| Crystal | Symmetry | System | Functional | Result |
|---|---|---|---|---|
| Zr2TaPd9 | P4/mmm, #123 | - | r2SCAN | DOS(E_F) 0.65 per eV per atom |
| Ba2Sc2Si2O | I4/mmm, #139 | - | r2SCAN+rVV10 | mean atoms-in-molecules (AIM) basin volume for Ba 29.9 Å3; mean atoms-in-molecules (AIM) basin volume for Sc 11.2 Å3; mean atoms-in-molecules (AIM) basin volume for Si 37.0 Å3; mean atoms-in-molecules (AIM) basin volume for O 13.6 Å3 |
| Cu3AsS4 | Pmn2_1, #31 | copper self-interstitial (Cu_i), growth conditions most conducive to defect formation | r2SCAN with HSE06 band edges | defect formation energy with E_F halfway between the VBM and CBM 1.60 eV |
| YPd4Au3 | Pmma, #51 | - | derived from r2SCAN and from the RPA on formation and cohesion (on r2SCAN's orbitals) | absolute deviation of the functional's formation energy E_f from the RPA value 0.014 eV atom⁻¹ |